Computed values

Crystal; Symmetry; Functional; Colour CIELAB (L*); Colour CIELAB (a*); Colour CIELAB (b*); Colour CIELAB (C*)
CaMg2Zn6; P6/mmm; r2SCAN; 90; 3; 2; 3
BiAu2Sb2; R-3m; r²SCAN+rVV10; 82; 4; -2; 4
SnV6P; Pm-3; r2SCAN; 81; 2; 3; 4
AuNiSr2; Amm2; r2SCAN; 77; 0.00; -2; 2